Calculated properties

CuPt-ordered GaAs0.5Sb0.5 / LDA / conventional cell volume (hexagonal axes, 12 atoms): 298.0 Å³
calcium nitride hydride (Ca2NH) (P-3m1) / vdW-DF-cx / conventional cell volume: 64.15 Å³ / number of formula units Z: 1 / volume per atom: 16.04 Å³